Computed values

CaNiPdSi2 (space group I-4m2) by r2SCAN meta-GGA -> silicon electric field gradient (V$_{zz}$) 1.31 ×10²¹ V/m², asymmetry parameter of the electric field gradient at Si 0.29